Computed values

| crystal | symmetry | theory | result |
|---|---|---|---|
| TiPdPt₂ | P4/mmm, No. 123 | r²SCAN | cell volume V 59.80 Å³; number of formula units Z 1; volume per atom 14.95 Å³ |
| Ti₃RuGa₂Ge₃ | P2₁/c, No. 14 | r²SCAN | cell volume V (Z = 4) 578.5 Å³ |